DFT results

compound & symmetry & system & functional & remark & result \\
\hline
Fe7Al & I4/mmm & - & r2SCAN+rVV10 & - & mean formation energy of a set of vacancies 2.03 eV \\
Na2Sb5O3(SCN)2F9 & P-1 & - & r2SCAN+rVV10 & - & mean atoms-in-molecules (AIM) basin volume for F 14.7 Å³ \\
Y$_5$CuPb$_3$ & #193 & - & r²SCAN & - & plasma frequency 2.13 eV; √⟨v_F²⟩ 2.77 ×10⁵ m/s; product of electrical resistivity ρ and carrier mean free path λ 32.3 ×10⁻¹⁶ Ω m²; ħω_p,min 1.52 eV; max. plasma freq. 3.00 eV; best-axis ρλ 17.4 ×10⁻¹⁶ Ω m² \\
(0001)-oriented CaSb$_2$O$_6$ surface & #193 & - & r²SCAN & - & surface energy per unit area 0.88 J/m2 \\
orthorhombic YCrO$_3$(100)/cubic CdSe(110) heterojunction & - & - & r2SCAN+rVV10 with HSE06 band edges & - & valence band offset E$_v$(film) − E$_v$(substrate) -0.92 eV; conduction band offset E$_c$(film) − E$_c$(substrate) 2.12 eV \\
Nb$_6$MnRh & #200 & - & r²SCAN & - & normalized volume derivative of the magnetic moment, (V/M)(dM/dV) 1.17; B 182 GPa \\
Sr2Ru7O18 & P-1 & - & r²SCAN & - & one-dimensional rms displacement of Sr atoms at 0 K 0.047 angstrom; one-dimensional rms displacement of Ru atoms at 0 K 0.030 angstrom; one-dimensional rms displacement of O atoms at 0 K 0.054 angstrom \\
KTl$_3$Zn$_2$F$_8$ & #164 & - & HSE & - & calculated E$_g$ (direct) 5.24 eV; calculated band gap including spin-orbit coupling 5.05 eV; calculated min. direct gap (incl. SOC) 5.09 eV \\
(C$_2$H$_6$)(CH$_4$)(HCl)$_2$(PBrF$_2$) & #1 & (112) facet & r2SCAN+rVV10 & perhaps lowered by a distortion & surface energy per unit area 0.09 J/m2 \\
Sc$_3$MoN$_4$ & #12 & - & HSE & - & calculated energy gap 0.57 eV \\
Mn$_2$Cr(BO$_3$)$_3$ & #15 & - & HSE & the magnetic order is undecided & largest local moment 3.31 Bohr magnetons; saturation magnetization 0.00 T \\
Ag(001)/KCl(110) & - & - & r2SCAN+rVV10 with HSE06 band edges & - & n-type Schottky barrier height 2.57 eV \\
Ca$_3$Zn$_8$Al$_3$ & #71 & - & r²SCAN & - & product of resistivity and electron mean free path along the least favourable axis 23.1 ×10⁻¹⁶ Ω m² \\
Ca$_3$PdAs$_2$ & #62 & - & r²SCAN & - & ΔH$_f$ -1.22 eV atom⁻¹ \\
Hf–Si–N–O glass (18.2 at.% Hf, 18.2 at.% Si, 18.2 at.% N and 45.5 at.% O) & - & $\mathrm{Hf_{Si}}$, mean across sites & HSE & this method missed its lab check in oxides; a learned potential made the glass; only 1 of 6 sites gave a value & vertical (Franck–Condon) 0 → +1 transition level above the VBM -0.08 eV; E$_c$ − E$_{vert}$(0→+1) 4.71 eV \\
F-43m BN(110) on monolayer SnS2 & - & - & r2SCAN+rVV10 & an idealized interface; this method failed its lab check & high-frequency (clamped-ion) inverse interface capacitance 12.3 m²/F; clamped-ion equivalent oxide thickness change ΔEOT 4.2 angstrom \\
P-3m1 Ho2O2Se(0001) on P63mc GaN(0001)A & - & - & r2SCAN+rVV10 with HSE06 band edges & 4f levels left out & valence band offset E$_v$(film) − E$_v$(substrate) 1.30 eV; conduction band offset E$_c$(film) − E$_c$(substrate) 1.06 eV \\
CuAu-ordered In$_{0.5}$Al$_{0.5}$As & #115 & conduction-band electrons & HSE06+SOC & - & thermoelectric power (TEP) at 600 K with doping of 1e+18 per cubic centimetre -294 uV/K; thermoelectric power (TEP) at 600 K with doping of 1e+19 per cubic centimetre -127 uV/K; thermoelectric power (TEP) at 600 K with doping of 1e+20 per cubic centimetre -90 uV/K \\
CrSn(PO$_4$)$_2$ & #11 & T/K = 300 & r2SCAN+U & - & median free path ℓ of the phonons that carry heat 37 nm; κ-weighted median phonon speed 2.8 km/s; thermal-conductivity-weighted median phonon lifetime 12 ps \\
V$_2$Al & #63 & - & r2SCAN+D3(BJ) & - & cell volume per atom 13.6 A^3/atom \\
ordered CdGe$_{0.5}$Si$_{0.5}$Bi$_2$ & #82 & pressure: 3 GPa & MGGAC & - & density of electronic states g(E) within roughly 0.2 eV on either side of the Fermi level 0.006 states/eV per atom \\
K$_2$ReBrCl$_6$ & #1 & - & r2SCAN+rVV10 & - & E$_{hull}$ 128 meV per atom; cohesive energy per atom 3.26 eV atom⁻¹; theoretical density 2.86 g/cc; DFT+SOC formation energy -1.339 eV atom⁻¹ \\
CaCd2O3 & Imm2 & - & HSE & - & calculated energy gap 2.30 eV \\
SiH glass (atomic ratio Si:H = 90:10, mass density 2.382 g cm⁻³) & - & - & r2SCAN+rVV10 & a learned potential made the glass; this method failed its lab check; its conductivities tend to be low & harmonic Allen-Feldman heat conductivity at room temperature 0.711 W/m·K; thermal diffusivity a (T = 300 K) 0.399 mm²/s \\